DFT results

La2Ni12P7 [No. 174] was studied in r2SCAN, where its average Bader charge of La equals 1.49 e, its average Bader charge of Ni equals 0.12 e and its average Bader charge of P equals -0.63 e.
Within r2SCAN, Ba5Al5P [No. 187] is found to have a solar absorptance of an opaque sample of 49 %, a visible light transmission (VLT) through a 10 nm film of 28 %, a hyperbolic spectral bandwidth Δ(ħω) of 0.00 eV and an absorptive part ε2 of the interband dielectric function averaged from 800 to 2500 nm of 23.
ordered ZnTe0.8Se0.2 [No. 160] was studied in r2SCAN, where its average volume per atom equals 27 Å3/atom.
Within HSEsol, Hg3Ga2S2Cl4 [No. 12] is found to have a theoretical Eg of 3.2 eV.
CrV3O9 [No. 15] was studied in r²SCAN+U, where its conduction-band density-of-states effective mass equals 2.1 m₀, its effective conduction band density of states (300 K) equals 7.8e+19 cm^-3, its energy of the next same-spin conduction band above the lowest conduction band equals 0.16 eV, its hole effective mass mp* equals 5.9 m₀, its m*_DOS,h equals 11 m₀ and its Nv at room temperature equals 9.2e+20 cm^-3.
a-Hf–Si–Al–O (18.7 at.% Hf, 11.5 at.% Si, 3.7 at.% Al and 66 at.% O) was studied in r²SCAN+rVV10 (remark: a learned potential made the glass), where its average Al Born effective charge Z* equals 2.91 e, its average Hf Born effective charge Z* equals 4.71 e, its average O Born effective charge Z* equals -2.10 e and its average Si Born effective charge Z* equals 3.45 e.
BaZnMnF7 [No. 14] was studied in HSE06, where its theoretical direct band gap equals 3.63 eV.
Within r2SCAN, HfMoAs [No. 189] is found to have a superconducting pairing gap of 0.017 meV, a London penetration length of 95 nm, a coherence length ξ of 2900 nm, a phonon-enhanced Sommerfeld coefficient of 3.6 mJ/(K² mol of formula units), a D(EF) including both spins of 0.38 per eV per atom and a Drude plasma frequency of 2.4 eV.
Within r²SCAN+U, Ag2CuHgF6 [No. 14] is found to have a magnetic polarization J of 0.083 T.
Within r²SCAN with HSE06 band edges, F on O's site in Sr2CaWO6 [P21/c] (site 4e at 0.27 0.73 0.45, in the growth that favours it most) (remark: further charges may be stable) is found to have a formation energy in the +1 charge state with the Fermi level at the valence band maximum of -3.02 eV and a formation energy in the 0 charge state with the Fermi level at the valence band maximum of 0.72 eV.
Y2H2FBr3 [No. 156] was studied in HSE06+BSE, where its exciton binding energy (lowest direct state) equals 0.580 eV, its first bright exciton energy EX equals 4.199 eV and its 589 nm refractive index with excitonic contributions included equals 2.156.
CaV2O6 [P-31m] (on the lattice of SrV2O6) was studied in PBEsol+DMFT, where its largest screened d-shell local moment in the paramagnetic phase equals 0.000 μB and its largest instantaneous d-shell moment m_inst equals 1.436 μB.
Within r2SCAN, Sc4COS2 [No. 10] is found to have an absorptive part ε2 of the interband dielectric function averaged from 800 to 2500 nm of 11.
Within r2SCAN, Ti8RhCu3 [No. 123] is found to have a per-atom electron population of the occupied Ti(3d) states of 2.9, an occupied Ti 3d band center relative to the Fermi level of -1.48 eV, a per-atom electron population of the occupied Rh(4d) states of 8.3, an occupied Rh 4d band center relative to the Fermi level of -3.50 eV, a per-atom electron population of the occupied Cu(3d) states of 9.7 and an occupied Cu 3d band center relative to the Fermi level of -3.52 eV.
Y2CrTiO6 [No. 14] was studied in r²SCAN+U, where its d ln M/d ln V equals 0.24 and its bulk modulus under hydrostatic loading equals 199 GPa.
a (110)-oriented K2NaIrH6 surface [No. 225] (8.5 Å thin film) was studied in r2SCAN, where its theoretical smallest direct gap equals 2.315 eV.